Calculated properties

At the a calculation of effective masses (r²SCAN on HSE06's structure, without spin-orbit coupling) level, MgTiN2 (space group I4_1/amd, tetragonal) shows a vertical energy spacing from the valence band edge to the next band below of 0.04 eV.